Simulation summary

According to r²SCAN, MnNi$_6$Zn (P4/mmm) has a compression modulus of 192 GPa.
At the r²SCAN level, Ba2RhPtGa6 (R-3m) shows a compression modulus of 78 GPa.